crystal & space group & method & result \\
\hline
RhIn3 & Pnma & r2SCAN & conventional cell volume 331.0 Å³; number of formula units Z 4 \\
MgNi4Ga3 & R-3m & MACE-MPA-0 (machine-learned potential) & conventional cell volume (hexagonal axes) 305.5 Å³; number of formula units Z 3 \\
LuPO4 & P4/nbm & r2SCAN & conventional cell volume 125.3 Å³; number of formula units Z 2 \\
MgZr3Si4 & Imm2 & WC & conventional cell volume 281.3 Å³; number of atoms in the cell 16 \\
ordered MgZr0.5Ti0.5 & P4mm & r2SCAN & conventional cell volume 85.32 Å³; number of atoms in the cell 4 \\
V2Fe12Ni9B6 & Fm-3m & PBE & conventional cell volume (Z = 4) 1152 Å³ \\
FeAsO4 & P-1 & r2SCAN+U & conventional cell volume (Z = 2) 164.9 Å³ \\
Rh2ZnIn & P4/mmm & vdW-DF2 & conventional cell volume (4 atoms) 66.98 Å³ \\